Computed values

## Na2Li2Ca4SbAsP2 (space group Pm)
HSE06 results
cell volume: 317.9 Å³
number of formula units Z: 1
volume per atom: 26.49 Å³

## CH7N7O4 (space group Pc)
SCAN+rVV10 results
cell volume: 326.6 Å³
number of atoms in the cell: 38

## NiZrSe5 (space group C2/m)
r2SCAN+rVV10 results
unit-cell volume: 3129 Å³
number of formula units Z: 20
volume per atom: 22.35 Å³

## Ge11Sn (space group Cm)
GFN1-xTB (tight binding) results
unit cell volume: 598.1 Å³
number of atoms in the cell: 24

## Ir3CuZn4 (space group I4/mmm)
r²SCAN results
unit-cell volume (16 atoms): 212.9 Å³
volume per atom: 13.31 Å³

## (NO2)BrF4 (space group C2/m)
r2SCAN+D4 results
conventional cell volume (16 atoms): 229.0 Å³

## TiFePt2 (space group P4/mmm)
r²SCAN results
unit cell volume: 57.44 Å³
number of formula units Z: 1
volume per atom: 14.36 Å³

## V2Si (space group I4/mcm)
PBEsol results
unit cell volume: 154.9 Å³
number of atoms in the cell: 12
volume per atom: 12.91 Å³

## Au2Zn3 (space group P-3m1)
r²SCAN results
unit cell volume: 85.85 Å³
number of atoms in the cell: 5

## RhPd2As6 (space group P21/c)
r²SCAN results
conventional cell volume (36 atoms): 661.0 Å³

## Gd2Be3W2O12 (space group I41/acd)
r²SCAN results
cell volume (152 atoms): 1672 Å³

## rock-salt GeSe (space group Fm-3m)
PBEsol results
unit cell volume: 172.1 Å³
number of atoms in the cell: 8

## ordered In1.5Ga0.5Te5 (space group Cm)
r2SCAN+D3(BJ) results
unit cell volume (28 atoms): 964.5 Å³
volume per atom: 34.45 Å³

## Co2TiGe (space group Fm-3m)
r²SCAN results
unit cell volume (Z = 4): 195.5 Å³
volume per atom: 12.22 Å³

## BaMgGa2 (space group Pnma)
r²SCAN results
unit cell volume (Z = 8): 871.0 Å³
volume per atom: 27.22 Å³

## rutile HfO2 (space group P42/mnm)
PBE results
cell volume V (6 atoms): 77.03 Å³